Cs2LiSrBr5 in Cmc21 | r2SCAN+rVV10 | conventional cell volume: 1327 Å³ | number of formula units Z: 4